Calculated properties

Q: What does r²SCAN give for the (001) surface of La3Y13O24 (C2) (ending in La3YO6 over YO2, from the bulk band edges)?
A: The E_vac − E_CBM is 0.03 eV.

Task: estimate the HSE result for a WZ InAs(10-10) slab (outermost layer InAs, subsurface InAs, from the bulk band edges).
Answer: E_vac − E_CBM 4.72 eV
Experiment gives InAs (zincblende, F-43m) a surface electron affinity of 4.9 eV (298 K).

Task: estimate the r²SCAN result for an Ag₂CdSiSe₂S₂(110) slab (C2) (outermost layer a half layer of Cd, subsurface Se, from the bulk band edges).
Answer: E_vac − E_CBM 4.41 eV

Task: estimate the HSE result for a Ba₂LaTaO₆(11-1) slab (C2/m) (outermost layer O, subsurface LaTaO₂, from the bulk band edges).
Answer: E_vac − E_CBM 0.79 eV

Task: estimate the r²SCAN result for a La₄N₂S₃(101) slab (Pnnm) (outermost layer S (out of LaS), subsurface La (out of LaS) and La, from the bulk band edges).
Answer: E_vac − E_CBM 3.71 eV

Task: estimate the DFT-LDA result for the (010) surface of Ag3AuS2 (Ibam) (19.0 Å film).
Answer: E_vac − E_CBM 4.18 eV

Task: estimate the HSE result for a LiSrBi(100) slab (Pnma) (16.2 Å thick film).
Answer: E_vac − E_CBM 3.06 eV

Q: What does HSE give for the (10-2) surface of C4H14F2N2O10P2U2 (P-1) (ending in OF over 2 H, from the bulk band edges)?
A: The E_vac − E_CBM is 3.51 eV.

Task: estimate the HSE result for the (311) surface of YPtSb (F-43m) (ending in half a plane of Y over Sb, from the bulk band edges).
Answer: E_vac − E_CBM 2.32 eV

Task: estimate the HSE result for an AuRhS₂(01-15) slab (R-3m) (outermost layer a half layer of Au, subsurface S, from the bulk band edges).
Answer: E_vac − E_CBM 4.47 eV

Q: What does r²SCAN give for a beta-BaCu₄S₃(150) slab (outermost layer a half layer of Cu, subsurface BaS₃, from the bulk band edges)?
A: The E_vac − E_CBM is 3.56 eV.

Q: What does HSE give for a Rb₂MnCl₄(101) slab (I4/mmm) (outermost layer a half layer of Cl, subsurface Rb, from the bulk band edges)?
A: The E_vac − E_CBM is 1.06 eV.

Q: What does r²SCAN+U give for the (101) surface of MgV4O10·4H2O (P-1) (ending in OH over H, from the bulk band edges)?
A: The E_vac − E_CBM is 3.98 eV.

Q: What does DFT-LDA give for a two-dimensional (2D) nanosheet of HfTeSe₄ (C2/m) (number of layers: 3)?
A: The E_vac − E_CBM is 4.98 eV.

Q: What does PBEsol+U give for a Na₄UO₅(001) slab (I4/m) (4.6 Å thick film)?
A: The E_vac − E_CBM is 1.42 eV.

Task: estimate the DFT-LDA result for a sheet of AgInP2Se6 (P-31c) (4 layers).
Answer: E_vac − E_CBM 5.02 eV